{"formula": "Ba2HfIrO6", "sg": "Fm-3m, no. 225", "xc": "r²SCAN", "principal EFG component V_zz at the Ba site [×10²¹ V/m²]": 0.00, "principal EFG component V_zz at the Hf site [×10²¹ V/m²]": 0.00, "principal EFG component V_zz at the Ir site [×10²¹ V/m²]": 0.00, "principal EFG component V_zz at the O site [×10²¹ V/m²]": 7.98, "electric field gradient asymmetry η at the oxygen nucleus": 0.00, "magnitude of C_Q(O) [MHz]": 4.94}
{"formula": "KSnPS4", "sg": "P2_1/c, no. 14", "xc": "r²SCAN", "principal EFG component V_zz at the P site [×10²¹ V/m²]": -1.47, "electric field gradient asymmetry η at the phosphorus nucleus": 0.96}
{"formula": "CuPdCl4", "sg": "C2/m", "xc": "r²SCAN+U+rVV10", "principal EFG component V_zz at the Cu site [×10²¹ V/m²]": -9.87, "electric field gradient asymmetry η at the copper nucleus": 0.08, "magnitude of C_Q(Cu) [MHz]": 52.5, "highest ν_NQR(Cu) [MHz]": 26.3}
{"formula": "Sr3BiAlO6", "sg": "P2_1/c, no. 14", "xc": "r²SCAN", "principal EFG component V_zz at the Bi site [×10²¹ V/m²]": -52.0, "electric field gradient asymmetry η at the bismuth nucleus": 0.22, "magnitude of C_Q(Bi) [MHz]": 531, "highest ν_NQR(Bi) [MHz]": 88.1, "principal EFG component V_zz at the Al site [×10²¹ V/m²]": 3.01, "electric field gradient asymmetry η at the aluminum nucleus": 0.14}
{"formula": "K2UTiN4", "sg": "P2/m", "xc": "r²SCAN", "principal EFG component V_zz at the Ti site [×10²¹ V/m²]": -7.58, "electric field gradient asymmetry η at the titanium nucleus": 0.55, "magnitude of C_Q(Ti) [MHz]": 45.3, "highest ν_NQR(Ti) [MHz]": 9.39}
{"formula": "MgSnF4", "sg": "C2, no. 5", "xc": "r²SCAN+rVV10", "principal EFG component V_zz at the Sn site [×10²¹ V/m²]": -21.8, "electric field gradient asymmetry η at the tin nucleus": 0.47}
{"formula": "Mg3BiN", "sg": "C2/m, no. 12", "xc": "r²SCAN", "principal EFG component V_zz at the Bi site [×10²¹ V/m²]": -66.7, "electric field gradient asymmetry η at the bismuth nucleus": 0.59, "magnitude of C_Q(Bi) [MHz]": 680, "highest ν_NQR(Bi) [MHz]": 110}
{"formula": "HfFeIr", "sg": "Imma", "xc": "r²SCAN", "principal EFG component V_zz at the Fe site [×10²¹ V/m²]": -4.81}
{"formula": "Fr2LiAmI6", "sg": "Fm-3m, no. 225", "xc": "r²SCAN+rVV10", "principal EFG component V_zz at the Fr site [×10²¹ V/m²]": -0.72, "electric field gradient asymmetry η at the francium nucleus": 0.00, "principal EFG component V_zz at the Li site [×10²¹ V/m²]": 0.00, "principal EFG component V_zz at the I site [×10²¹ V/m²]": 15.0, "electric field gradient asymmetry η at the iodine nucleus": 0.20, "magnitude of C_Q(I) [MHz]": 250}
{"formula": "CoV5O12", "sg": "P1", "xc": "r²SCAN+U", "principal EFG component V_zz at the Co site [×10²¹ V/m²]": 8.69, "electric field gradient asymmetry η at the cobalt nucleus": 0.30, "magnitude of C_Q(Co) [MHz]": 88.3, "highest ν_NQR(Co) [MHz]": 18.7}
{"formula": "Sn2H3CPO3Cl2", "sg": "P-1, no. 2", "xc": "r²SCAN+rVV10", "principal EFG component V_zz at the C site [×10²¹ V/m²]": 0.53, "electric field gradient asymmetry η at the carbon nucleus": 0.44, "principal EFG component V_zz at the P site [×10²¹ V/m²]": -3.95, "electric field gradient asymmetry η at the phosphorus nucleus": 0.41}
{"formula": "Y4AlAt5", "sg": "C2/m, no. 12", "xc": "r²SCAN+rVV10", "principal EFG component V_zz at the Al site [×10²¹ V/m²]": -0.56, "electric field gradient asymmetry η at the aluminum nucleus": 0.53, "magnitude of C_Q(Al) [MHz]": 1.97, "highest ν_NQR(Al) [MHz]": 0.565}
{"formula": "TaFe4Al", "sg": "F-43m", "xc": "r²SCAN", "principal EFG component V_zz at the Ta site [×10²¹ V/m²]": 0.00, "principal EFG component V_zz at the Fe site [×10²¹ V/m²]": -7.80, "electric field gradient asymmetry η at the iron nucleus": 0.00, "principal EFG component V_zz at the Al site [×10²¹ V/m²]": 0.00}
{"formula": "Th5Sb4As", "sg": "R-3m, no. 166", "xc": "r²SCAN+rVV10", "principal EFG component V_zz at the As site [×10²¹ V/m²]": -0.19, "electric field gradient asymmetry η at the arsenic nucleus": 0.00, "magnitude of C_Q(As) [MHz]": 1.41, "highest ν_NQR(As) [MHz]": 0.705}
{"formula": "LiGdPt4", "sg": "F-43m, no. 216", "xc": "r²SCAN", "principal EFG component V_zz at the Li site [×10²¹ V/m²]": 0.00, "principal EFG component V_zz at the Gd site [×10²¹ V/m²]": 0.00}
{"formula": "CrZnAl2", "sg": "I-4m2, no. 119", "xc": "r²SCAN", "principal EFG component V_zz at the Cr site [×10²¹ V/m²]": -1.24, "electric field gradient asymmetry η at the chromium nucleus": 0.00, "magnitude of C_Q(Cr) [MHz]": 4.50, "highest ν_NQR(Cr) [MHz]": 2.25, "principal EFG component V_zz at the Zn site [×10²¹ V/m²]": -2.05, "electric field gradient asymmetry η at the zinc nucleus": 0.00}
{"formula": "MnSn2SbO8", "sg": "Cmmm, no. 65", "xc": "r²SCAN+U", "principal EFG component V_zz at the Mn site [×10²¹ V/m²]": 7.19, "electric field gradient asymmetry η at the manganese nucleus": 0.02, "magnitude of C_Q(Mn) [MHz]": 57.4, "highest ν_NQR(Mn) [MHz]": 17.2, "principal EFG component V_zz at the Sn site [×10²¹ V/m²]": 6.17, "electric field gradient asymmetry η at the tin nucleus": 0.16}
{"formula": "MgZnCoF6", "sg": "P-31c, no. 163", "xc": "r²SCAN+U", "principal EFG component V_zz at the Mg site [×10²¹ V/m²]": 0.186, "electric field gradient asymmetry η at the magnesium nucleus": 0.00, "magnitude of C_Q(Mg) [MHz]": 0.895, "highest ν_NQR(Mg) [MHz]": 0.268, "principal EFG component V_zz at the Zn site [×10²¹ V/m²]": 1.21, "electric field gradient asymmetry η at the zinc nucleus": 0.00}
{"formula": "TiCoAl", "sg": "Pnma, no. 62", "xc": "r²SCAN", "principal EFG component V_zz at the Ti site [×10²¹ V/m²]": 2.26, "electric field gradient asymmetry η at the titanium nucleus": 0.54, "magnitude of C_Q(Ti) [MHz]": 13.5, "highest ν_NQR(Ti) [MHz]": 2.81, "principal EFG component V_zz at the Co site [×10²¹ V/m²]": 6.21, "electric field gradient asymmetry η at the cobalt nucleus": 0.78}
{"formula": "NiInZrSe3", "sg": "Cmcm, no. 63", "xc": "r²SCAN", "principal EFG component V_zz at the Ni site [×10²¹ V/m²]": -9.44, "electric field gradient asymmetry η at the nickel nucleus": 0.05, "magnitude of C_Q(Ni) [MHz]": 37.0, "highest ν_NQR(Ni) [MHz]": 18.5, "principal EFG component V_zz at the In site [×10²¹ V/m²]": -0.74, "electric field gradient asymmetry η at the indium nucleus": 0.99}
{"formula": "K2MnCl6 (potassium hexachloromanganate(IV))", "sg": "Fm-3m, no. 225", "xc": "r²SCAN+U", "principal EFG component V_zz at the K site [×10²¹ V/m²]": 0.00, "principal EFG component V_zz at the Mn site [×10²¹ V/m²]": -0.011, "electric field gradient asymmetry η at the manganese nucleus": 0.00, "magnitude of C_Q(Mn) [MHz]": 0.090, "highest ν_NQR(Mn) [MHz]": 0.027, "principal EFG component V_zz at the Cl site [×10²¹ V/m²]": 19.2}
{"formula": "Zn4Si2O7(OH)2", "sg": "Cm, no. 8", "xc": "r²SCAN", "principal EFG component V_zz at the Si site [×10²¹ V/m²]": 1.39, "electric field gradient asymmetry η at the silicon nucleus": 0.25}
{"formula": "BaNd2MnS5", "sg": "I4/mcm", "xc": "r²SCAN", "principal EFG component V_zz at the Ba site [×10²¹ V/m²]": -3.58, "electric field gradient asymmetry η at the barium nucleus": 0.00, "magnitude of C_Q(Ba) [MHz]": 20.4, "highest ν_NQR(Ba) [MHz]": 10.2, "principal EFG component V_zz at the Mn site [×10²¹ V/m²]": -3.68, "electric field gradient asymmetry η at the manganese nucleus": 0.00}
{"formula": "Li2PbRuCl8", "sg": "P-1, no. 2", "xc": "r²SCAN+rVV10", "principal EFG component V_zz at the Ru site [×10²¹ V/m²]": 15.4, "electric field gradient asymmetry η at the ruthenium nucleus": 0.70, "magnitude of C_Q(Ru) [MHz]": 171, "highest ν_NQR(Ru) [MHz]": 47.5}
{"formula": "K4TlNp3O12", "sg": "Im-3m, no. 229", "xc": "r²SCAN+U", "principal EFG component V_zz at the K site [×10²¹ V/m²]": 0.65, "electric field gradient asymmetry η at the potassium nucleus": 0.00, "magnitude of C_Q(K) [MHz]": 0.941, "highest ν_NQR(K) [MHz]": 0.470, "principal EFG component V_zz at the Tl site [×10²¹ V/m²]": 0.00}
{"formula": "chalcopyrite CaGeN2", "xc": "r²SCAN", "principal EFG component V_zz at the Ca site [×10²¹ V/m²]": 5.38, "electric field gradient asymmetry η at the calcium nucleus": 0.00, "magnitude of C_Q(Ca) [MHz]": 5.31, "highest ν_NQR(Ca) [MHz]": 1.14, "principal EFG component V_zz at the Ge site [×10²¹ V/m²]": 5.08, "electric field gradient asymmetry η at the germanium nucleus": 0.00}
{"formula": "FeCu", "sg": "Cmme", "xc": "r²SCAN", "principal EFG component V_zz at the Fe site [×10²¹ V/m²]": 2.79, "electric field gradient asymmetry η at the iron nucleus": 0.19, "principal EFG component V_zz at the Cu site [×10²¹ V/m²]": 0.64, "electric field gradient asymmetry η at the copper nucleus": 0.68, "magnitude of C_Q(Cu) [MHz]": 3.41, "highest ν_NQR(Cu) [MHz]": 1.83}
{"formula": "MnNbO4", "sg": "C2/m", "xc": "r²SCAN+U", "principal EFG component V_zz at the Mn site [×10²¹ V/m²]": -4.61, "electric field gradient asymmetry η at the manganese nucleus": 0.13, "magnitude of C_Q(Mn) [MHz]": 36.8, "highest ν_NQR(Mn) [MHz]": 11.0, "principal EFG component V_zz at the Nb site [×10²¹ V/m²]": -2.18, "electric field gradient asymmetry η at the niobium nucleus": 0.03}
{"formula": "PbSeO4", "sg": "P21/c", "xc": "r²SCAN", "principal EFG component V_zz at the Pb site [×10²¹ V/m²]": 3.83, "electric field gradient asymmetry η at the lead nucleus": 0.25, "principal EFG component V_zz at the Se site [×10²¹ V/m²]": 1.90, "electric field gradient asymmetry η at the selenium nucleus": 0.78}
{"formula": "BaLa3Cr3TiO12", "sg": "P2/c, no. 13", "xc": "r²SCAN+U", "principal EFG component V_zz at the Ba site [×10²¹ V/m²]": -2.45, "electric field gradient asymmetry η at the barium nucleus": 0.76, "magnitude of C_Q(Ba) [MHz]": 14.0, "highest ν_NQR(Ba) [MHz]": 7.62, "principal EFG component V_zz at the Ti site [×10²¹ V/m²]": -3.24, "electric field gradient asymmetry η at the titanium nucleus": 0.35}
{"formula": "Sr2CaAu4Zn3", "sg": "P-4m2, no. 115", "xc": "r²SCAN", "principal EFG component V_zz at the Sr site [×10²¹ V/m²]": 2.05, "electric field gradient asymmetry η at the strontium nucleus": 0.09, "magnitude of C_Q(Sr) [MHz]": 15.1, "highest ν_NQR(Sr) [MHz]": 2.52, "principal EFG component V_zz at the Ca site [×10²¹ V/m²]": 1.44, "electric field gradient asymmetry η at the calcium nucleus": 0.00}
{"formula": "YZrIr", "sg": "Pnma, no. 62", "xc": "r²SCAN", "principal EFG component V_zz at the Y site [×10²¹ V/m²]": -2.46, "electric field gradient asymmetry η at the yttrium nucleus": 0.27, "principal EFG component V_zz at the Zr site [×10²¹ V/m²]": 3.83, "electric field gradient asymmetry η at the zirconium nucleus": 0.34, "magnitude of C_Q(Zr) [MHz]": 16.3, "highest ν_NQR(Zr) [MHz]": 4.78}